Formula & Symmetry & Theory & Result \\
\hline
LiSrP & P-6m2 & r2SCAN+rVV10 & unit cell volume (Z = 1) 66.81 Å³ \\
AuCuGe2 & P-3m1 & PET-MAD-S 1.6 (machine-learned potential) & cell volume 69.24 Å³; number of formula units Z 1; volume per atom 17.31 Å³ \\
rock-salt lanthanum monotelluride & Fm-3m & DFT (PBE) & unit cell volume 275.2 Å³; number of formula units Z 4 \\
tetragonal As2FeU & P4/nmm & r2SCAN meta-GGA & unit cell volume 150.6 Å³; number of formula units Z 2; volume per atom 18.83 Å³ \\
tetragonal AlAuCuInTe4 & I-4 & r2SCAN meta-GGA & volume of the unit cell (Z = 2) 482.3 Å³ \\
cubic barium metatitanate & Pm-3m & MACE-MPA-0 (machine-learned potential) & volume of the unit cell (5 atoms) 65.52 Å³ \\
hexagonal CsInSn4Ti3 & P6/mmm & r2SCAN+rVV10 & cell volume V (9 atoms) 225.8 Å³ \\
monoclinic Ga3La4Si5 & Cm & DFT (PBEsol) & unit cell volume (Z = 2) 516.8 Å³ \\